L12 Mg₃In; r2SCAN; volume: 22.1 Å³ per atom
ordered Mg₀.₈Zn₀.₂Se (space group R3m), +1.5% [11̄00] uniaxial strain; SevenNet-l3i5 (machine-learned potential); volume: 26.5 Å³ per atom